Computed values

Task: estimate the PET-MAD-S 1.6 (machine-learned potential) result for BaCN2 [C2/m].
Answer: conventional cell volume (Z = 2) 164.6 Å³